Br4 Cl1 Cs1 (No. 141); r²SCAN+rVV10; electron DOS effective mass 6.3 m0; Nc at 300 K 4e+20 per cm³; energy separation to the next conduction band 0.00 eV; mh 0.38 m0; mdh* 5.1 m0; NV (300 K) 2.9e+20 per cm³
AlGaAs₂(100) [P4̄m2] [zincblende (110)] with a ZnSe(110) [F4̄3m] overlayer; r²SCAN+rVV10 with dielectric-dependent hybrid r²SCAN band edges (remark: not checked against measurements); valence band offset (ZnSe relative to AlGaAs₂) -1.01 eV; conduction band offset (ZnSe relative to AlGaAs₂) -0.12 eV